Within DFT (r2SCAN), BaCaRh2N2 (P-4m2) is found to have an electric field gradient V_zz at Ba of -14.6 ×10²¹ V/m², an electric field gradient asymmetry η at the barium nucleus of 0.00, a Ba NQCC (absolute value) of 83.1 MHz, a highest-frequency Ba NQR line of 41.5 MHz, an electric field gradient V_zz at Ca of -0.31 ×10²¹ V/m² and an electric field gradient asymmetry η at the calcium nucleus of 0.00.
Within r2SCAN+rVV10, Tl3Re2OCl10 (I4/mmm) is found to have an electric field gradient V_zz at Re of 25.4 ×10²¹ V/m², an electric field gradient asymmetry η at the rhenium nucleus of 0.30, a Re NQCC (absolute value) of 1189 MHz, a highest-frequency Re NQR line of 351 MHz, an electric field gradient V_zz at O of -3.69 ×10²¹ V/m² and an electric field gradient asymmetry η at the oxygen nucleus of 0.17.
Within DFT (r2SCAN), BaIn2Ge2 (P-3m1) is found to have an electric field gradient V_zz at Ba of -0.41 ×10²¹ V/m², an electric field gradient asymmetry η at the barium nucleus of 0.00, a Ba NQCC (absolute value) of 2.31 MHz, a highest-frequency Ba NQR line of 1.16 MHz, an electric field gradient V_zz at In of 2.66 ×10²¹ V/m² and an electric field gradient asymmetry η at the indium nucleus of 0.00.
Sc2In3 (P4/m) was studied in DFT (r2SCAN), where its electric field gradient V_zz at Sc equals -1.19 ×10²¹ V/m², its electric field gradient asymmetry η at the scandium nucleus equals 0.07, its Sc NQCC (absolute value) equals 6.31 MHz and its highest-frequency Sc NQR line equals 1.35 MHz.
BaSr3Au3 (Cmcm) was studied in DFT (r2SCAN), where its electric field gradient V_zz at Ba equals -6.65 ×10²¹ V/m², its electric field gradient asymmetry η at the barium nucleus equals 0.62, its Ba NQCC (absolute value) equals 37.9 MHz and its highest-frequency Ba NQR line equals 20.1 MHz.
BaMgIn (C2/m) was studied in DFT (r2SCAN), where its electric field gradient V_zz at Ba equals 6.32 ×10²¹ V/m², its electric field gradient asymmetry η at the barium nucleus equals 0.33, its Ba NQCC (absolute value) equals 36.1 MHz, its highest-frequency Ba NQR line equals 18.4 MHz, its electric field gradient V_zz at Mg equals -0.40 ×10²¹ V/m² and its electric field gradient asymmetry η at the magnesium nucleus equals 0.93.
Y4AuAl12 (Im-3m) was studied in DFT (r2SCAN), where its electric field gradient V_zz at Y equals 5.79 ×10²¹ V/m², its electric field gradient asymmetry η at the yttrium nucleus equals 0.00 and its electric field gradient V_zz at Au equals 0.00 ×10²¹ V/m².
Cs3PaSe4 (Cmmm) was studied in r2SCAN+rVV10, where its electric field gradient V_zz at Pa equals -31.7 ×10²¹ V/m² and its electric field gradient asymmetry η at the protactinium nucleus equals 0.79.